First-principles data

Crystal	Space group	Method	Result
orthorhombic HgSO4 (mercury(II) sulfate)	Pmn21	rev-vdW-DF2	volume of the unit cell (12 atoms) 156.4 Å³
rhombohedral CsZnCdBO3Cl2	R3	hybrid DFT (HSE06)	conventional cell volume (hexagonal axes, Z = 3) 683.2 Å³
monoclinic HgPb2Cl4	C2/m	PET-OMAD-S (machine-learned potential)	unit cell volume 490.4 Å³; number of atoms in the cell 14; volume per atom 35.03 Å³
Al	I41/amd	DFT (r2SCAN)	unit cell volume 74.80 Å³; number of atoms in the cell 4
monoclinic La2PNSe4	P21/c	DFT (r2SCAN)	unit cell volume 839.7 Å³; number of formula units Z 4
rhombohedral FeCuSbAsO6	R3	DFT-PBEsol	unit cell volume (hexagonal axes, Z = 3) 350.8 Å³
rhombohedral ZnZrH6	R-3m	DFT-PBE	cell volume V (hexagonal axes, Z = 3) 167.8 Å³
tetragonal LaBiOSeS	P4/nmm	DFT (r2SCAN)	unit cell volume (Z = 2) 242.3 Å³